BiScSbO6 (space group P-31c, #163) by DFT (r2SCAN) → formation energy -1.98 eV atom⁻¹
TiMnSi4 (space group P2) by DFT (r2SCAN) → formation energy -0.30 eV atom⁻¹
Ni5GaAl2 (space group Cmmm) by DFT (r2SCAN) → formation energy -0.50 eV atom⁻¹
Zr5SnN8 (space group F-43m, #216) by hybrid DFT (HSE06) → formation energy -1.33 eV atom⁻¹
NiCuS4 (space group C2/c, #15), 2D slab, 1 monolayer by rVV10 → formation energy -0.14 eV atom⁻¹
ruthenium monoboride (space group P6_3/mmc, #194) by DFT (r2SCAN) → formation energy -0.29 eV atom⁻¹
MnIrSn (space group F-43m) by hybrid DFT (HSE06) → formation energy -0.36 eV atom⁻¹
Mg2Au4ZnAl (space group R-3m, #166) by DFT (r2SCAN) → formation energy -0.46 eV atom⁻¹
LuCuO2 (space group R-3m, #166) by DFT (r2SCAN) → formation energy -2.57 eV atom⁻¹
Y4Pd2In5 (space group P2/m, #10) by DFT (r2SCAN) → formation energy -0.72 eV atom⁻¹
VW7 (space group P4/mmm, #123) by hybrid DFT (HSE06) → formation energy -0.06 eV atom⁻¹
Mg2PdZn (space group P4/mmm, #123) by DFT (r2SCAN) → formation energy -0.43 eV atom⁻¹
LiAuF2 (space group R-3m, #166) by hybrid DFT (HSE06) → formation energy -1.89 eV atom⁻¹
KBrCl2 (space group R-3m) by PET-OMAD-S (machine-learned potential) → formation energy -1.11 eV atom⁻¹
Y4Rh3Ga16 (space group P4/mmm, #123) by DFT (r2SCAN) → formation energy -0.69 eV atom⁻¹
Ag4CuCl8 (space group C2/m) by r2SCAN+rVV10 → formation energy -0.63 eV atom⁻¹